Computed values

Task: estimate the r2SCAN and r2SCAN+rVV10 result for CsDyS₂ [R-3m, no. 166].
Answer: highest polar longitudinal optical phonon frequency 293 cm^-1

Task: estimate the r²SCAN result for Be2SnSiAs4 [I-4].
Answer: highest polar longitudinal optical phonon frequency 552 cm^-1

Task: estimate the r2SCAN+U and HSE06 result for KCr(SO4)2 [P-3].
Answer: highest polar longitudinal optical phonon frequency 1287 cm^-1

Task: estimate the r2SCAN and r2SCAN+rVV10 result for Ba2Cd2As3 [C2/m].
Answer: highest polar longitudinal optical phonon frequency 192 cm^-1

Task: estimate the r²SCAN result for Ca4Ti3O10 [Pbca].
Answer: highest polar longitudinal optical phonon frequency 801 cm^-1

Task: estimate the r2SCAN and r2SCAN+rVV10 result for Ba₂ZrSe₂S₂ [I4/mmm, no. 139].
Answer: highest polar longitudinal optical phonon frequency 425 cm^-1

Q: What does r²SCAN give for BiScO₄ [P2/c, no. 13]?
A: The highest polar longitudinal optical phonon frequency is 689 cm^-1.

Q: What does r²SCAN give for BaBi₂B₄O₁₀ [P2₁/c, no. 14]?
A: The highest polar longitudinal optical phonon frequency is 1392 cm^-1.

Q: What does r²SCAN give for SrInAsO [P6₃mc, no. 186]?
A: The highest polar longitudinal optical phonon frequency is 558 cm^-1.

Task: estimate the r²SCAN result for K₂Na(NH₂)₃ [P4₂/m, no. 84].
Answer: highest polar longitudinal optical phonon frequency 3453 cm^-1

Task: estimate the r²SCAN result for NaP₄N₇ [C2/c, no. 15].
Answer: highest polar longitudinal optical phonon frequency 1427 cm^-1

Q: What does r2SCAN and r2SCAN+rVV10 give for C₁₆H₁₆CdN₆O₈ [P-1, no. 2]?
A: The highest polar longitudinal optical phonon frequency is 3195 cm^-1.

Q: What does r²SCAN give for CaIn2O4 [Cmcm]?
A: The highest polar longitudinal optical phonon frequency is 642 cm^-1.

Q: What does r²SCAN give for SrIn₂SnO₆ [R-3, no. 148]?
A: The highest polar longitudinal optical phonon frequency is 595 cm^-1.

Task: estimate the r2SCAN+U and HSE06 result for SrFe2(SeO3)4 [P2/m].
Answer: highest polar longitudinal optical phonon frequency 886 cm^-1

Q: What does r²SCAN give for K₂PdF₆ (potassium hexafluoropalladate(IV)) [P-3m1, no. 164]?
A: The highest polar longitudinal optical phonon frequency is 634 cm^-1.